Computed values

PET-OMAD-S (machine-learned potential) run on HfMgSb [P4/nmm, no. 129] finished: unit cell volume (6 atoms) = 134.2 Å³
DFT (LDA) run on C4Ta3W [P2/m, no. 10] finished: unit cell volume = 84.22 Å³, number of atoms in the cell = 8, volume per atom = 10.53 Å³